{"compound": "ordered Cd0.5Zn0.5S", "space_group": "Pmc21, #26", "system": "Al-for-Zn substitution (Al_Zn), growth conditions most conducive to defect formation", "method": "r2SCAN with HSE06 band edges", "E_form (E_F at midgap) [eV]": -0.56}
{"compound": "Cd3BeTe4", "space_group": "P-43m", "system": "Al on Be's site, in the growth that favours it most", "method": "r2SCAN+rVV10 with HSE06 band edges", "E_form (E_F at midgap) [eV]": -0.07}
{"compound": "Ag2InBS4", "space_group": "I-4, #82", "system": "S-on-In antisite defect (S_In), growth conditions most conducive to defect formation", "method": "r2SCAN with HSE06 band edges", "remark": "further charges may be stable", "E_form (E_F at midgap) [eV]": 1.80}
{"compound": "orthorhombic Ru2Ge3", "system": "Ge vacancy (V_Ge), 8d site (0.17, 0.07, 0.59), growth conditions most favorable to the defect", "method": "r2SCAN with HSE06 band edges", "remark": "further charges may be stable", "E_form (E_F at midgap) [eV]": 0.97}